Calculated properties

DFT-PBEsol predicts that CoFe (Imma) has a total spin moment of 3.70 μB/formula unit.